Calculated properties

Formula & Symmetry & Case & Method & Defect formation energy [eV] \\
\hline
NaBa$_{4}$B$_{3}$N$_{6}$ & Im$\bar{3}$m & neutral nitrogen vacancy, at the N-rich extreme & r2SCAN & 3.95 \\